La5O2NS4 (space group C2/m, No. 12), C at the N position (C_N); r2SCAN with HSE06 band edges (remark: further charges may be stable); (3+/2+) level relative to the valence band maximum: 1.23 eV; (3+/2+) level's depth below the conduction band minimum: 1.04 eV; (2+/+) level relative to the valence band maximum: 1.47 eV; (2+/+) level's depth below the conduction band minimum: 0.80 eV; (+/−) level relative to the valence band maximum: 1.61 eV; (+/−) level's depth below the conduction band minimum: 0.66 eV
V4SbS8 (space group F-43m); r2SCAN meta-GGA; magnetic polarization J: 0.34 T
calcium magnesium bismuth nitride Ca2MgBiN (space group P4/mmm, No. 123); r2SCAN meta-GGA; solar absorptivity of the opaque material: 68 %; luminous transmittance T_lum for a 10 nm thin film: 50 %; width of the hyperbolic frequency range: 0.00 eV; mean ε2 over 800–2500 nm (interband only, no Drude term): 3.9
Pt-Sn compound Pt5Sn (space group Cmmm, No. 65); optB86b-vdW (remark: doubtful: it includes the strain energy of another functional's geometry); ΔHf: -0.2 eV per atom
bismuth titanium osmium oxide BiTiOsO6 (space group P1, No. 1); HSE06 hybrid DFT; largest local moment: 1.24 μ_B; magnetic polarization J: 0.00 T; energy change from FM to the most stable non-FM ordering: -22.7 meV per magnetic atom
holmium gallium oxide Ho3Ga5O12 (space group Ia-3d, No. 230), at 600 K; r2SCAN meta-GGA; monoisotopic lattice thermal conductivity: 3.6 W/(m·K); heat capacity at constant volume (Cv): 3.35 MJ/(m³ K); mode-heat-capacity-weighted average anharmonic linewidth as a percentage of frequency: 4.2; cubic force at classical thermal amplitudes (% of harmonic): 21
Y-Ga-Al compound Y3Ga7Al2 (space group Cmmm, No. 65); r2SCAN meta-GGA; calculated band-gap energy: 0.0 eV
Cd4TeSe2S (space group I-42m, No. 121); r2SCAN+rVV10; volume: 29 Å3/atom